First-principles data

compound & symmetry & system & functional & remark & mean atomic volume [A^3/atom] \\
\hline
Ca$_{3}$W$_{2}$N$_{6}$ & I4/mmm & (001) biaxial strain, ε = -1.2% & r2SCAN & - & 13 \\
Ca2Rh3Al & R-3m & - & r2SCAN & - & 18 \\
SrAu3 & R-3m & - & HSE12s & - & 25 \\
NbP2 & C2/m & +0.5% biaxial strain in the (001) plane & HSEsol & doubtful: the cell isn't fully relaxed & 16 \\
Tb$_{12}$Fe$_{2}$Cd$_{3}$ & I4/mmm & - & PBE & - & 27 \\
In$_{5}$GaN$_{6}$ & P2/m & - & LDA & - & 12 \\
Cu$_{2}$CdSnSeSTe$_{2}$ & Cm & - & LDA & - & 25 \\
SrCaMgPAs & Cmc21 & - & PBEsol & - & 25 \\
Eu$_{4}$Sn$_{3}$S$_{2}$Te$_{5}$ & Cm & - & PBEsol & - & 30 \\
Te$_{2}$Se & Pnnm & - & r2SCAN+rVV10 & - & 33 \\
YZrSbO$_{6}$ & P$\bar{3}$1c & - & r2SCAN & - & 13 \\
BaAl & P6$_{3}$/mmc & - & r2SCAN+rVV10 & - & 42 \\